{"compound": "CuAl(001) [C2/m] on top of BaTiO3(100) [P4mm]", "method": "r2SCAN+rVV10", "remark": "this method failed a lab check: work of separation", "work of separation [J/m²]": 2.32}
{"compound": "FeAl3Si2(001) [Pbcn] on top of TbMg(100) [Pm-3m]", "method": "r2SCAN+rVV10", "work of separation [J/m²]": 3.14, "shortest distance across [Å]": 2.69, "contact potential [eV]": 1.79}